Simulation summary

r2SCAN predicts that V3NiP4 in Pm has a volume magnetization μ0M of 0.099 T and a spin polarization at EF of -28 %.

r2SCAN+U gives α-FeF3 a vibrational free energy at 50 K of 55 meV per atom, a vibrational free energy at 100 K of 53 meV per atom, a vibrational free energy at 200 K of 42 meV per atom, a vibrational free energy at 298 K of 23 meV per atom, a vibrational free energy at 600 K of -75 meV per atom and a vibrational free energy at 1000 K of -262 meV per atom.

r2SCAN predicts that V7Rh in I4/mmm, no. 139 has a shear modulus G of 68.3 GPa, an elastic modulus (E) of 185 GPa, a transverse contraction ratio of 0.36, a density of 7.25 g cm⁻³, an inverse volume compressibility of 214 GPa and a universal elastic anisotropy index of 0.64.

r2SCAN + spin-orbit coupling predicts that C6H4N10S2Zn in C2/c, no. 15 (remark: The undoped crystal's own electrons and holes change the coefficient by 10 μV/K or more up to 10¹⁸ per cm³ at 900 K, and the second set's often at heavier doping and lower temperature too. Those values hang on the gap, and on giving electrons and holes the same relaxation time. r2SCAN usually makes a gap too narrow. HSE06 gives these bands a gap of 2.39 eV; The holes are so heavy that they may hop rather than move in bands, which the calculation assumes) has a Seebeck coefficient S of the undoped material in its most conductive direction at 900 K of 107 μV K⁻¹ and an intrinsic thermopower along the second most conductive direction at 900 K of -565 μV K⁻¹.

r2SCAN predicts that Hf2ZrRh4Si4 in Immm, no. 71 has a shear modulus G of 98.9 GPa, an elastic modulus (E) of 255 GPa, a transverse contraction ratio of 0.29, a density of 9.50 g cm⁻³, an inverse volume compressibility of 203 GPa and a universal elastic anisotropy index of 0.25.

r2SCAN predicts that Hf2Fe3Co in R-3m, no. 166 has a site magnetic moment (max.) of 2.51 μB, a volume magnetization μ0M of 0.96 T, a magnitude of the spin polarisation of the Fermi-level density of states of 21 % and a FM stabilisation energy against the most favourable competing order of 123 meV per magnetic atom.

r2SCAN + spin-orbit coupling predicts that ScMnRh2 in Fm-3m has a net spin magnetization of 0.84 T.

r2SCAN+rVV10 predicts that Ba2HgO2At2 in C2/m, no. 12 has an energy above hull (E_hull) of 0.0 meV per atom, a density of 7.37 g cm⁻³ and a DFT+SOC formation energy of -1.884 eV atom⁻¹.

In experiments on InSb (F-43m), the band gap is 0.18 eV (cubic, 300 K). PBE0 predicts that InSb-I has a computed E_gap of 0.9 eV.

r2SCAN gives LiSmP4O12 in C2/c, no. 15 a C44 of 38.5 GPa, a C55 of 34.5 GPa, a C66 of 26.3 GPa, a C15 of 9.9 GPa, a C25 of 5.0 GPa and a C35 of 16.0 GPa.

HSE06 gives MgCrF5 in P2_12_12_1, no. 19 a computed minimum direct band gap of 5.35 eV.

r2SCAN+rVV10 predicts that RbAgZrSeS2 in P2_1/m, no. 11 has a mean Rb on-site force constant of 32 N/m, a mean Ag on-site force constant of 74 N/m, a mean Zr on-site force constant of 155 N/m, a mean Se on-site force constant of 100 N/m and a mean S on-site force constant of 116 N/m.

r2SCAN gives GdMoN3 in C2/c (at 300 K) a phonon thermal conductivity (κph) of 4.8 W/mK, a lattice contribution to thermal conductivity in the isotopically pure limit of 4.9 W/mK, a lattice thermal conductivity at a grain size of 100 nm of 3.3 W/mK, a phonon thermal diffusivity of 2.3 mm²/s, an isochoric heat capacity per unit volume of 2.06 MJ/(m³ K) and a heat-capacity-weighted anharmonic linewidth (% of frequency) of 2.0.

r2SCAN gives CuAlSiSe4 in I-4, no. 82 (at T = 600 K) a phonon frequency at 50% of cumulative κ_lat (grain size 100 nm) of 43 cm-1 and a phonon frequency at 90% of cumulative κ_lat (grain size 100 nm) of 84 cm-1.

HSE06 + spin-orbit coupling gives BaYAuTe2Se in Cmcm an undoped Seebeck coefficient at 600 K of 177 μV K⁻¹ and an undoped Seebeck coefficient at 900 K of 69 μV K⁻¹.

HSE06 gives PdNi2Ga in P4/mmm, no. 123 (+1.6% biaxial strain parallel to (110)) (remark: doubtful: it relaxed to a cell whose proportions differ from the given one's by over 8%) a magnetic moment per atom of 0.4 Bohr magnetons per atom.